Calculations on HgCd2Zn2S5 (space group R3m, no. 160) with CHGNet 0.3.0 (machine-learned potential) yield a unit cell volume (hexagonal axes, 30 atoms) of 715.4 Å³.
Calculations on FrFeF3 (space group C2/m, no. 12) with r2SCAN+U yield a unit cell volume of 535.8 Å³ and a number of atoms in the cell of 30.
With r2SCAN+U, we obtain for Pb3Mn5V2O16 (space group P-3m1) a unit cell volume (Z = 1) of 324.0 Å³ and a volume per atom of 12.46 Å³.
With r2SCAN, we obtain for ZrNiAl5 (space group P4/mmm, no. 123) a cell volume V of 112.6 Å³ and a number of atoms in the cell of 7.